rhombohedral Zr₆ON (R32, No. 155) by r2SCAN meta-GGA => mean Bader charge (Zr) 0.58 e, mean Bader charge (O) -1.50 e, mean Bader charge (N) -1.98 e
orthorhombic ZrCrB₂ (Amm2, No. 38) by r2SCAN meta-GGA => resistivity times mean free path along worst axis 163 ×10⁻¹⁶ Ω m²
Pnma YScO₃ (100)/Fm3̄m Pt (110) by r2SCAN+rVV10 (remark: this method missed its lab check) => static permittivity of the film's bulk crystal along the normal 20.6, electronic permittivity of the film's bulk crystal along the normal 4.44
orthorhombic BiAsS₃ (Pnma, No. 62) by r2SCAN+rVV10 => mean electron mass 0.37 m_e
orthorhombic Pd₂PtAg (Cmmm, No. 65) by r2SCAN meta-GGA => field gradient Vzz (Pd) -3.01 ×10²¹ V/m², quadrupole coupling size (Pd) 48.0 MHz, highest NQR line (Pd) 14.4 MHz, field gradient Vzz (Ag) 2.78 ×10²¹ V/m²
rhombohedral Bi₂TeBr (R3̄m, No. 166) by r2SCAN+rVV10 => energy of formation -0.39 eV/atom
tetragonal FrRb₂PdF₅ (P4/mbm, No. 127) by r2SCAN meta-GGA => net moment 0.00 μB/atom
MoTe₂/MoₓW₁₋ₓSe₂ (x = 0.5) vdW heterojunction by r2SCAN+rVV10 with HSE06 band edges (remark: this method failed a lab check: barrier for holes) => hole barrier from the lower sheet into the upper -0.339 eV
tetragonal Cu₂MgGeSe₄ (I4̄, No. 82) by DFT-LDA => volume 21.6 Å³/atom
P42/mmc PtS(100) on P-62m CaAgAs(0001) by r2SCAN+rVV10 => work of separation 1.94 J/m², shortest distance across 2.41 Å, interface dipole 2.36 eV
monoclinic SnGeS₃ (P2₁/c, No. 14), Fe dopant on a Ge site (Fe_Ge) by r2SCAN+rVV10 with HSE06 band edges (remark: further charges may be stable) => zero phonon line (hole capture at charge -2) 1.13 eV, relaxation energy (hole capture at charge -2) 0.30 eV, mean phonon energy (hole capture at charge -2) 28 meV, emission peak if radiative (hole capture at charge -2) 0.83 eV
tetragonal ScZr₂Pd₂ (P4/mbm, No. 127) by r2SCAN meta-GGA => permittivity at 633 nm (ε1) -6.5, permittivity at 633 nm (ε2) 20